First-principles data

1. LiEu$_2$Si$_3$ (C2/m): r2SCAN meta-GGA europium 5d density of states at the Fermi energy per eV per europium atom 0.38, europium 4f density of states at the Fermi energy per eV per europium atom 0.88, silicon 3p density of states at the Fermi energy per eV per silicon atom 0.20
2. Tl2SnP2S6 (P-3m1): r²SCAN+rVV10 volume per atom 24.1 Å3/atom
3. HgScNpO$_6$ (P312): r²SCAN+SOC bandgap (r2SCAN, SOC included) 0.71 eV
4. Cu$_3$GaS$_4$ (I$\bar{4}$2m): r2SCAN meta-GGA width of the transparency window above the lowest plasmon 0.44 eV, hyperbolic window width ΔE 0.00 eV, CIELAB chroma 17, lightness L* 30, a* value 13, colour coordinate b* -10
5. MgVBe$_2$ (Pmm2): r2SCAN meta-GGA maximum local moment m$_{max}$ 1.84 Bohr magnetons, saturation magnetisation μ_0M_s 0.06 T, absolute DOS spin polarization at E$_F$ 2 %
6. Tl2BaMo2O8 (R-3m): r2SCAN meta-GGA linear pressure coefficient of E$_g$ -126 meV/GPa, calculated slope of E$_g$ versus the natural logarithm of volume 5.16 eV, calculated direct-gap volume deformation potential a$_V$ 4.20 eV, bulk modulus of elasticity 41.1 GPa
7. Ca2Mg2Zn (R-3m): r2SCAN meta-GGA interband ε$_2$ at 3 eV 5.3, interband ε$_2$ at 5 eV 2.3
8. SrBeSbH (P3m1), [0001] axis strained uniaxially by +1.5%: DD-PBE0 calculated electronic band gap 1.95 eV
9. Sr$_2$Si$_2$Se$_5$ (P2$_1$/c), nitrogen substitutional on selenium (N$_{\mathrm{Se}}$), 4e (0.09, 0.08, 0.94): r²SCAN+rVV10 with HSE06 band edges (remark: further charges may be stable) ε(0/-) − E$_v$ 0.54 eV, E$_c$ − ε(0/-) 2.31 eV
10. rhodonite (CaMn$_4$Si$_5$O$_{15}$): r²SCAN+U conduction-band effective mass at 6° from [111] 0.45 m_0, electron effective mass m$_e$* at 20° from a 0.46 m_0, m$_e$* at 21° from b 0.49 m_0
11. SrCuYSe3 (P21/m): PET-OMAD-S+D3(BJ) (machine-learned potential) modulus of rigidity (Hill average) 31.92 GPa, E$_{VRH}$ 80.15 GPa, VRH Poisson's ratio 0.256, longitudinal wave speed c$_L$ in a polycrystal 4.143 km s⁻¹, shear sound speed (polycrystalline) 2.374 km s⁻¹, Θ$_D$ (elastic) 274.9 K
12. LaYH$_2$Cl$_4$ (P$\bar{6}$m2): r²SCAN+rVV10 n-type DOS effective mass 4.4 m_0, effective DOS N$_c$ (T = 300 K) 2.3e+20 cm^-3, energy offset of the second conduction band from the first 0.14 eV, m$_h$* 4.8 m_0, m$_h$* (DOS) 9.5 m_0, VB effective density of states at 300 K 7.4e+20 cm^-3